Computed values

| Crystal | Symmetry | Method | Result |
|---|---|---|---|
| Sc4C2TeSe | R3m | r2SCAN+D3(BJ) | unit cell volume (hexagonal axes, 48 atoms) 1061 Å³; volume per atom 22.10 Å³ |
| GeSi₃TaW | P4mm, no. 99 | DFT-PBEsol | volume of the unit cell 85.42 Å³; number of atoms in the cell 6; volume per atom 14.24 Å³ |
| Cu-Mo compound Cu₃Mo₁₃ | Amm2, no. 38 | DFT-HSE06 | conventional cell volume 476.5 Å³; number of atoms in the cell 32 |
| Ti-Pd-Sn compound Ti₆PdSn | Pm3̄, no. 200 | rVV10 | volume of the conventional unit cell 137.8 Å³; number of atoms in the cell 8 |
| As₂ClFH₈ | F4̄3m, no. 216 | vdW-DF3-opt1 | volume of the unit cell (48 atoms) 541.2 Å³ |
| Al₂Ba₃Ga₄O₁₂SrTe | Cm, no. 8 | DFT-r2SCAN | unit-cell volume 915.4 Å³; number of atoms in the cell 46 |
| V-Ru-Rh-Zn compound VRuRhZn | F4̄3m, no. 216 | DFT-r2SCAN | unit cell volume (Z = 4) 211.8 Å³ |
| indium gallium aluminum antimonide In₂GaAlSb₄ | R3m, no. 160 | SevenNet-l3i5 (machine-learned potential) | unit cell volume (hexagonal axes, 24 atoms) 801.6 Å³ |
| Li-Sr-Bi compound LiSrBi | P4/nmm, no. 129 | DFT-PBEsol | volume of the unit cell (Z = 2) 171.0 Å³; volume per atom 28.49 Å³ |
| lithium magnesium mercury antimonide Li₂MgHgSb₂ | P4̄m2, no. 115 | r2SCAN+rVV10 | cell volume 145.9 Å³; number of formula units Z 1; volume per atom 24.31 Å³ |
| D022 Al₃Nb | I4/mmm, no. 139 | DFT (LDA) | cell volume (8 atoms) 123.2 Å³ |
| tin silicide SnSi₇ | P3m1, no. 156 | GFN1-xTB (tight binding) | volume of the unit cell 184.3 Å³; number of atoms in the cell 8 |